First-principles data

formula & symmetry & theory & remark & result \\
\hline
BaSrLaTaO6 & Cm & r²SCAN & - & conventional cell volume 313.6 Å³; number of atoms in the cell 20 \\
MnFe$_2$Co & I4/mmm, No. 139 & HSE06 & doubtful: it relaxed to a cell whose proportions differ from the given one's by over 8% & volume of the unit cell (8 atoms) 106.4 Å³ \\
ordered Al$_{1.5}$In$_{0.5}$S$_2$Se & Cm, No. 8 & SevenNet-0 (machine-learned potential) & - & volume of the conventional unit cell 547.5 Å³; number of atoms in the cell 20 \\
ScPdIn$_5$ & P4/mmm, No. 123 & HSE06 & - & unit cell volume (7 atoms) 156.8 Å³; volume per atom 22.40 Å³ \\
Co$_3$Cu & I4/mmm, No. 139 & HSE03 & - & unit cell volume 94.80 Å³; number of formula units Z 2 \\
Ba$_2$Pt$_9$Ga$_{16}$ & Immm, No. 71 & r²SCAN & - & cell volume (Z = 2) 965.0 Å³ \\
Pd3NiGeSi3 & Pm & SevenNet-l3i5 (machine-learned potential) & - & unit cell volume (Z = 1) 117.8 Å³ \\
Pt & Im-3m & r²SCAN & - & cell volume V (2 atoms) 30.96 Å³; volume per atom 15.48 Å³ \\
Ni$_2$Pt$_2$Ag$_5$ & Immm, No. 71 & PBEsol & - & cell volume 268.8 Å³; number of formula units Z 2 \\
Ni$_3$AlO$_6$ & R3, No. 146 & r²SCAN & - & cell volume V (hexagonal axes) 265.8 Å³; number of atoms in the cell 30 \\
BaAs$_4$O$_6$Te & P6/mmm, No. 191 & optB86b-vdW & - & cell volume V (12 atoms) 203.6 Å³ \\
fcc La & Fm-3m & MACE-MPA-0 (machine-learned potential) & - & conventional cell volume 147.2 Å³; number of atoms in the cell 4 \\
Y$_2$SnAlC & P4/mmm, No. 123 & r²SCAN & - & cell volume V 101.5 Å³; number of atoms in the cell 5 \\
PbPt$_2$S$_3$Se$_3$ & Cm, No. 8 & rev-vdW-DF2 & - & unit cell volume (Z = 2) 400.6 Å³ \\
Sr9Ti8GeO27 & R-3 & r²SCAN & - & cell volume V (hexagonal axes, Z = 3) 1596 Å³ \\
cubic perovskite CsCaCl3 & Pm-3m & r²SCAN & - & unit cell volume 158.2 Å³; number of atoms in the cell 5 \\
ordered In$_{0.5}$Ga$_{0.5}$Bi & P-4m2, No. 115 & PET-MAD-S 1.6 (machine-learned potential) & - & volume of the conventional unit cell 140.9 Å³; number of atoms in the cell 4 \\
MgTe & F-43m & r²SCAN & - & unit cell volume 270.5 Å³; number of atoms in the cell 8; volume per atom 33.81 Å³ \\
LiAlS$_2$ & P-3m1, No. 164 & r²SCAN & - & volume of the conventional unit cell (Z = 1) 63.16 Å³; volume per atom 15.79 Å³ \\
GeC3 & P-4m2 & PBE & - & cell volume (Z = 1) 34.85 Å³ \\
Ag$_2$CO$_3$ & P2$_1$/m, No. 11 & SevenNet-0 (machine-learned potential) & - & conventional cell volume 162.3 Å³; number of formula units Z 2 \\
YSeS & P2$_1$/c, No. 14 & r²SCAN & - & unit cell volume (12 atoms) 262.0 Å³ \\
NbW4 & I4/m & r2SCAN+SOC & - & volume of the conventional unit cell 162.6 Å³; number of atoms in the cell 10 \\
Hf2ZrAlN & Cmc21 & r²SCAN & - & unit cell volume (20 atoms) 338.4 Å³; volume per atom 16.92 Å³ \\
TlGaSTe & Fmmm & optB88-vdW & - & unit cell volume 894.7 Å³; number of atoms in the cell 32 \\
LuCo$_2$B$_2$ & I4/mmm, No. 139 & r²SCAN & - & conventional cell volume (Z = 2) 110.3 Å³ \\
NbSe$_2$Br$_2$ & C2/m, No. 12 & r2SCAN+D4 & - & volume of the unit cell 524.4 Å³; number of formula units Z 4; volume per atom 26.22 Å³ \\
CsLiCdSe$_2$ & C2, No. 5 & r²SCAN & - & unit-cell volume (10 atoms) 288.3 Å³; volume per atom 28.83 Å³ \\
LuFeSi & Pnma & PBEsol & - & conventional cell volume 183.0 Å³; number of formula units Z 4 \\
NbCuNi$_6$ & Cmmm, No. 65 & HSE06 & - & unit-cell volume (16 atoms) 182.5 Å³ \\
tetragonal BaTiO3 & P4mm & optB88-vdW & - & cell volume V (5 atoms) 66.81 Å³ \\
SrAu$_3$In$_6$ & P2$_1$/m, No. 11 & r²SCAN & - & unit cell volume 486.4 Å³; number of formula units Z 2 \\